Calculated properties

| formula | space group | theory | hole effective mass in the ab plane [m₀] | hole effective mass along c [m₀] |
|---|---|---|---|---|
| Ba<sub>4</sub>Fe<sub>2</sub>I<sub>5</sub>S<sub>4</sub> | No. 87 | r²SCAN+rVV10 | 19 | 9.3 |
| GdO<sub>8</sub>PrV<sub>2</sub> | No. 119 | DFT (r2SCAN) | 3.5 | 7.7 |